Calculated properties

PBE gives UFeNiRh$_4$ (P4/mmm) a net moment of 4.07 μB/formula unit.
r2SCAN gives CrFe$_7$ (Fm$\bar{3}$m) a magnetic moment of 15.43 μB per formula unit.
r2SCAN predicts that MnSnSe4 (C2/m) has a net magnetic moment of 2.95 μB/formula unit.
r2SCAN+rVV10 predicts that BaInGeF (P4/nmm) has a magnetic moment of 0.00 μB per formula unit.
HSE06 gives Ca$_2$GdO$_3$ (P$\bar{3}$m1) (remark: the magnetic order is undecided) a total magnetic moment per formula unit of 0.00 μB.
r2SCAN gives Ta$_2$NiRh$_5$ (Pbam) a magnetic moment per formula unit of 0.00 μB.
LAK gives Co$_3$NiCu$_3$Hg (P$\bar{6}$m2) (remark: another spin order may be lower) a magnetic moment of 6.26 μB per formula unit.
HSE06 gives YCrTeO$_6$ (P$\bar{3}$1c) a magnetic moment per formula unit of 0.00 μB.